At the DFT-r2SCAN level, Ba₂MnTeO₆ (#225) (remark: not the ground state) shows a unit cell volume (Z = 4) of 556.1 Å³.

According to DFT-PBEsol, K₃Hf₂ZrTe₆ (#8) (remark: doubtful: it relaxed to a cell whose proportions differ from the given one's by over 8%) has a unit cell volume (24 atoms) of 719.5 Å³.

According to DFT-r2SCAN, Na₂TeO₃ (disodium tellurite) (#36) has a unit cell volume of 403.7 Å³ and a number of formula units Z of 4.

According to DFT-PBE, ZnO (zinc(II) oxide) (#216) has a unit cell volume of 98.50 Å³ and a number of formula units Z of 4.

At the PET-OMat-S (machine-learned potential) level, ZnSb₂ (#33) shows a unit cell volume of 389.9 Å³ and a number of atoms in the cell of 12.

According to DFT-r2SCAN, Ni₃Pt₁₃ (#38) has a unit cell volume (Z = 2) of 468.2 Å³.

According to DFT-PBEsol, Li₂CaGeO₄ (lithium calcium germanate) (#121) has a unit cell volume of 172.2 Å³ and a number of atoms in the cell of 16.

According to DFT-r2SCAN, Ba3SrTa2O9 (P63/m) has a unit cell volume of 495.6 Å³, a number of atoms in the cell of 30 and a volume per atom of 16.52 Å³.

At the r2SCAN+rVV10 level, SnGeSiS6 (P-1) shows a unit cell volume (Z = 2) of 430.7 Å³.

According to r2SCAN+U, Cu₄Fe₂O₅ (#5) has a unit cell volume of 624.8 Å³ and a number of formula units Z of 4.

According to r2SCAN+rVV10, K₄PbO₄ (#2) has a unit cell volume (Z = 2) of 370.5 Å³.

At the rev-vdW-DF2 level, Heusler Mn₂VGa (#225) shows a unit cell volume of 192.6 Å³ and a number of atoms in the cell of 16.